Calculations on orthorhombic Ni4PdPt(115) (Amm2) with DFT (r2SCAN) yield a surface energy σ of 1.92 J m-2. Calculations on the (110) surface of Sr2Mn2SnO8 (C2/m) (10.4 Å film) with r²SCAN+rVV10 (remark: doubtful: it includes the strain energy of another functional's geometry) yield a surface energy σ of 1.05 J m-2.